Calculated properties

When Hf6NiGa2 [P-62m] is calculated with r²SCAN, the mass density is 12.21 g/cm3, the decomposition energy (negative if stable) is -3 meV/atom, the cohesive energy Ec is 5.81 eV atom⁻¹ and the density of states at the Fermi energy is 0.86 per eV per atom.